Calculated properties

With r2SCAN+rVV10 with HSE06 band edges, we obtain for the 2D heterostructure Mo₀.₂₅W₀.₇₅Te₂/PtTeS (remark: unreliable, as it has next to no gap) a barrier height for electrons going from PtTeS to Mo₀.₂₅W₀.₇₅Te₂ of 1.124 eV.